Calculated properties

r2SCAN + spin-orbit coupling run on hexagonal YbGa2 [P63/mmc] (remark: The undoped crystal's own electrons and holes change the coefficient by 10 μV/K or more up to 10²¹ per cm³ at 300 K, up to 10²¹ at 600 K and up to 10²¹ at 900 K, and the second set's often at heavier doping and lower temperature too. Those values, of which some even have their sign reversed, hang on the overlap, and on giving electrons and holes the same relaxation time. r2SCAN can close a real gap) finished: undoped conductivity over relaxation time (300 K) = 79 ×10¹⁸ per Ω m s, undoped conductivity over relaxation time (600 K) = 130 ×10¹⁸ per Ω m s, undoped conductivity over relaxation time (900 K) = 170 ×10¹⁸ per Ω m s
HSE06 + spin-orbit coupling run on beta-molybdenum disilicide [P6222] finished: undoped conductivity over relaxation time (300 K) = 8.4e-05 ×10¹⁸ per Ω m s, undoped conductivity over relaxation time (600 K) = 0.043 ×10¹⁸ per Ω m s, undoped conductivity over relaxation time (900 K) = 0.44 ×10¹⁸ per Ω m s
r2SCAN + spin-orbit coupling run on cubic Ga4As3P [P-43m] finished: undoped conductivity over relaxation time (900 K) = 0.0032 ×10¹⁸ per Ω m s
HSE06 + spin-orbit coupling run on La2AuAs2O [C2/m] finished: undoped conductivity over relaxation time (third, 300 K) = 0.0031 ×10¹⁸ per Ω m s, undoped conductivity over relaxation time (third, 600 K) = 0.13 ×10¹⁸ per Ω m s, undoped conductivity over relaxation time (third, 900 K) = 0.59 ×10¹⁸ per Ω m s
r2SCAN + spin-orbit coupling run on orthorhombic BaLaAuSeS2 [Cmcm] finished: undoped conductivity over relaxation time (900 K) = 3.5e-05 ×10¹⁸ per Ω m s
HSE06 + spin-orbit coupling run on rocksaline MgMoN2 finished: undoped conductivity over relaxation time (a, 900 K) = 0.0072 ×10¹⁸ per Ω m s, undoped conductivity over relaxation time (c, 900 K) = 0.0014 ×10¹⁸ per Ω m s
r2SCAN + spin-orbit coupling run on monoclinic InTeSe3 [P21/m] (remark: The undoped crystal's own electrons and holes change the coefficient by 10 μV/K or more up to 10²¹ per cm³ at 300 K, up to 10²¹ at 600 K and up to 10²¹ at 900 K, and the second set's often at heavier doping and lower temperature too. Those values hang on the overlap, and on giving electrons and holes the same relaxation time. r2SCAN can close a real gap. HSE06 gives these bands no gap) finished: undoped conductivity over relaxation time (300 K) = 30 ×10¹⁸ per Ω m s, undoped conductivity over relaxation time (600 K) = 31 ×10¹⁸ per Ω m s, undoped conductivity over relaxation time (900 K) = 33 ×10¹⁸ per Ω m s
HSE06 + spin-orbit coupling run on tetragonal Sr2Ca2As2O [I4/mmm] finished: undoped conductivity over relaxation time (900 K) = 0.00019 ×10¹⁸ per Ω m s